Simulation summary

Crystal; Symmetry; Case; Theory; Result
MgZnSi2P4; I-4, tetragonal; mobile electrons; r2SCAN with spin–orbit coupling; "thermoelectric power at 300 K and a carrier density of 1e+18 cm⁻³ -362 μV K⁻¹; thermoelectric power at 300 K and a carrier density of 1e+19 cm⁻³ -177 μV K⁻¹; thermoelectric power at 300 K and a carrier density of 1e+20 cm⁻³ -69 μV K⁻¹; thermoelectric power at 300 K and a carrier density of 1e+21 cm⁻³ -33 μV K⁻¹"
KHgAs; P63/mmc, hexagonal; -; r2SCAN+rVV10; "electric field gradient (EFG) Vzz at potassium nuclei -0.33 ×10²¹ V/m²; EFG asymmetry parameter η at the K site 0.00; modulus of the potassium nuclear quadrupole coupling e²Qq/h 0.485 MHz; highest nuclear quadrupole resonance frequency of potassium 0.242 MHz; electric field gradient (EFG) Vzz at arsenic nuclei -21.5 ×10²¹ V/m²; EFG asymmetry parameter η at the As site 0.00"
RbK2CrF8; P2/m, monoclinic; -; r2SCAN+U; "mean Bader effective charge QB of Rb 0.94 e; mean Bader effective charge QB of K 0.90 e; mean Bader effective charge QB of Cr 2.32 e; mean Bader effective charge QB of F -0.63 e"
Ge in Cu; -; -; r²SCAN; "dγ_SF/dc -6.00 mJ/m² per at.%; solute-free stacking fault energy 51.1 mJ/m²; solute-induced volume change ΔV per solute atom 3.68 Å³"
CaGeN2; I-42d; -; r²SCAN; "energy above the ground-state hull 7 meV atom⁻¹; cohesive energy Ec 4.68 eV/atom; volumetric mass density 4.45 g/cm³"
tetragonal barium tungstate; -; starting from the C2/c structure; PET-OMAD-S (machine-learned potential); "ν (Hill average) 0.321; polycrystalline longitudinal elastic wave velocity vl 3.804 km/s; transverse acoustic velocity vT in polycrystalline form 1.952 km/s; θD from the mean sound velocity 255.4 K"
film of MoSi2 on Si(100), with Pt segregated at the interface; -; -; r²SCAN; areal energy density of the interface 1.38 J m⁻²
Bi3GaS6; Cmc21, orthorhombic; -; r2SCAN+rVV10; "m*_DOS (electrons) 0.74 m_0; 300 K effective density of conduction-band states NC 1.6e+19 cm⁻³; energy of the next conduction band above the lowest one 0.00 eV; valence-band hole effective mass 1.8 m_0; effective hole mass for density of states calculations 5.5 m_0; VB effective density of states at 300 K 3.3e+20 cm⁻³"